Simulation summary

Q: What does r2SCAN+rVV10 give for Cl2 Cs4 Pd1 Te2 (space group Cmmm, no. 65)?
A: The magnetic moment is 0.00 μB per formula unit.

Q: What does PBE give for cubic CoSe2 (space group Pa-3)?
A: The net magnetic moment is 0.81 μB/formula unit.